First-principles data

MgZn2P2 in P-3m1; r²SCAN; unit cell volume 86.35 Å³; number of formula units Z 1
B2C2CuLi in P-3m1; PET-OMat-S (machine-learned potential); unit cell volume (Z = 1) 47.64 Å³; volume per atom 7.941 Å³